{"formula": "FeClF₂", "sg": "C222₁", "xc": "a study of an altermagnet's splitting in HSE06 (with r2SCAN+U's k-mesh correction)", "mean altermagnetic splitting in HSE06 [eV]": 0.034}
{"formula": "FeInBr₃", "sg": "Pnma", "xc": "a study of an altermagnet's splitting in HSE06 (with r2SCAN+U+rVV10's k-mesh correction)", "mean altermagnetic splitting in HSE06 [eV]": 0.005}
{"formula": "KCuMnF₆", "sg": "Pccm", "xc": "a study of an altermagnet's splitting in HSE06 (with r2SCAN's k-mesh correction)", "mean altermagnetic splitting in HSE06 [eV]": 0.099}
{"formula": "WCl₃", "sg": "R3̄c", "xc": "a study of an altermagnet's splitting in HSE06 (with r2SCAN+U's k-mesh correction)", "mean altermagnetic splitting in HSE06 [eV]": 0.024}